First-principles data

Calculations on Ti5Ta (P-62m, #189) with r2SCAN meta-GGA yield a unit cell volume (Z = 1) of 104.9 Å³.

With DFT (PBE), we obtain for Si5GeSb8 (Pm, #6) a unit cell volume of 464.3 Å³ and a number of formula units Z of 1.

Calculations on BaRhCoAs2 (I-4m2, #119) with r2SCAN meta-GGA yield a volume of the conventional unit cell of 204.1 Å³, a number of atoms in the cell of 10 and a volume per atom of 20.41 Å³.

Calculations on CdZn3O4 (R3m, #160) with r2SCAN+rVV10 yield a conventional cell volume (hexagonal axes) of 915.1 Å³ and a number of formula units Z of 9.

With r2SCAN meta-GGA, we obtain for AlB2-type YSi2 a unit cell volume of 57.30 Å³, a number of formula units Z of 1 and a volume per atom of 19.10 Å³.

With r2SCAN meta-GGA, we obtain for MgHg2Te3 (Cm, #8) a unit-cell volume of 418.7 Å³ and a number of formula units Z of 2.

Calculations on Cu2Ni3S4 (P21/c, #14) with r2SCAN+rVV10 yield a unit cell volume of 246.4 Å³, a number of atoms in the cell of 18 and a volume per atom of 13.69 Å³.

With HSEsol, we obtain for RbBa2P5O15 (Pc, #7) a unit cell volume of 684.0 Å³, a number of formula units Z of 2 and a volume per atom of 14.87 Å³.

Calculations on BaMgZnBi2 (Pnma, #62) with r2SCAN+D3 yield a volume of the unit cell (Z = 4) of 622.8 Å³.

With r2SCAN+U, we obtain for AgZn3V4O12 (R-3, #148) a unit cell volume (hexagonal axes, Z = 3) of 592.2 Å³.

Calculations on ScSi2 (P6/mmm, #191) with r2SCAN-L yield a cell volume (Z = 1) of 50.29 Å³ and a volume per atom of 16.76 Å³.

With SevenNet-0 (machine-learned potential), we obtain for CaGeIn4Se8 (R3m, #160) a unit cell volume (hexagonal axes, 42 atoms) of 1215 Å³ and a volume per atom of 28.94 Å³.